First-principles data

compound	symmetry	functional	result
Au2AgCu	Pmm2	r²SCAN	energy above hull 58 meV/atom; cohesive energy 3.41 eV/atom; states at Fermi level 0.26 per eV per atom; unenhanced Sommerfeld coefficient 2.44 mJ/(mol K²); density 14.58 g/cm³; formation energy with spin-orbit coupling -0.017 eV/atom
Ga4Pd2RhCa	R-3m	r²SCAN	energy above hull 89 meV/atom; cohesive energy 4.02 eV/atom; states at Fermi level 0.44 per eV per atom; unenhanced Sommerfeld coefficient 8.32 mJ/(mol K²); density 7.53 g/cm³
Be2AgCl6	C2/c	r²SCAN	energy above hull 67 meV/atom; cohesive energy 3.24 eV/atom; states at Fermi level 0.27 per eV per atom; unenhanced Sommerfeld coefficient 5.67 mJ/(mol K²); density 2.89 g/cm³
Ti4C2O	C2/m	r²SCAN	energy above hull 87 meV/atom; cohesive energy 6.66 eV/atom; states at Fermi level 0.41 per eV per atom; unenhanced Sommerfeld coefficient 6.86 mJ/(mol K²); density 4.85 g/cm³
CrFe6Al3	P21/m	r²SCAN	energy above hull 142 meV/atom; cohesive energy 4.29 eV/atom; states at Fermi level 0.56 per eV per atom; unenhanced Sommerfeld coefficient 13.3 mJ/(mol K²); density 6.23 g/cm³
La5AuAl19	I4mm	r²SCAN	energy above hull 5 meV/atom; cohesive energy 4.10 eV/atom; states at Fermi level 0.51 per eV per atom; unenhanced Sommerfeld coefficient 29.8 mJ/(mol K²); density 4.41 g/cm³; formation energy with spin-orbit coupling -0.455 eV/atom
AgPdSrGe2	I-4m2	r²SCAN	energy above hull 31 meV/atom; cohesive energy 3.82 eV/atom; states at Fermi level 0.43 per eV per atom; unenhanced Sommerfeld coefficient 5.10 mJ/(mol K²); density 7.22 g/cm³
Ce2Ir4GeSi3	P-4m2	r²SCAN	energy above hull 0.0 meV/atom; cohesive energy 6.50 eV/atom; states at Fermi level 0.65 per eV per atom; unenhanced Sommerfeld coefficient 15.4 mJ/(mol K²); density 11.57 g/cm³; formation energy with spin-orbit coupling -1.056 eV/atom